Formula & Theory & Remark & Result \\
\hline
Au4Al-based alloy with site fractions of 2/16 Pd on the Au sublattice and 2/4 Ga on the Al sublattice & r2SCAN & - & relative volume of formation -2.96 %; formation enthalpy -0.216 eV/atom; ΔE vs. competing phases 0.024 eV/atom \\
Cu6Sn5 with Pt on 1 of 12 Cu sites & r2SCAN & - & relative volume of formation -6.01 %; formation enthalpy -0.1004 eV/atom; ΔE vs. competing phases 0.0085 eV/atom \\
AuGa2 with copper occupying 1 out of 7 gold sites & r2SCAN & - & relative volume of formation 0.654 %; formation enthalpy -0.206 eV/atom; ΔE vs. competing phases -0.0019 eV/atom \\
PdIn-based alloy with site fractions of 2/10 Pt on the Pd sublattice and 3/10 Sn on the In sublattice & r2SCAN & it fails the test of stability & relative volume of formation -14.5 %; formation enthalpy -0.507 eV/atom; ΔE vs. competing phases 0.086 eV/atom \\
FeAl6 with silver occupying 2 out of 4 iron sites & r2SCAN & it fails the test of stability & relative volume of formation 0.24 %; formation enthalpy 0.0226 eV/atom; ΔE vs. competing phases 0.0905 eV/atom \\
NiAl-based alloy with site fractions of 4/10 Au on the Ni sublattice and 3/10 In on the Al sublattice & r2SCAN & it fails the test of stability & relative volume of formation -10.1 %; formation enthalpy -0.361 eV/atom; ΔE vs. competing phases 0.17 eV/atom \\
NiSn with zinc occupying 1 out of 10 nickel sites & r2SCAN & - & relative volume of formation -9.85 %; formation enthalpy -0.248 eV/atom; ΔE vs. competing phases 0.0074 eV/atom \\
CuSn with zinc occupying 5 out of 10 tin sites & r2SCAN & it fails the test of stability & relative volume of formation -0.860 %; formation enthalpy 0.0428 eV/atom; ΔE vs. competing phases 0.12 eV/atom \\
PtSn & r2SCAN & - & relative volume of formation -5.33 %; formation enthalpy -129.2 kJ/mol; ΔE vs. competing phases -24 kJ/mol \\
AgIn2 phase & r2SCAN & - & relative volume of formation -3.84 %; formation enthalpy -12.63 kJ/mol; ΔE vs. competing phases -4.8 kJ/mol; Young's modulus E 51.0 GPa; modulus of hydrostatic compression 61 GPa; isotropic shear modulus G 19 GPa \\
FeSn2 phase & r2SCAN & - & relative volume of formation -13.2 %; formation enthalpy 17.88 kJ/mol; ΔE vs. competing phases 18.0 kJ/mol; Young's modulus E 125 GPa; modulus of hydrostatic compression 75 GPa; isotropic shear modulus G 51 GPa \\
Ni5Al3-based alloy with site fractions of 5/15 Cu on the Ni sublattice and 4/9 Sb on the Al sublattice & r2SCAN & it fails the test of stability & relative volume of formation -15.1 %; formation enthalpy -0.208 eV/atom; ΔE vs. competing phases 0.17 eV/atom \\